First-principles data

Q: What does r2SCAN give for V2SeS (Pmc21)?
A: The unit-cell volume is 119.1 Å³ and the number of formula units Z is 2.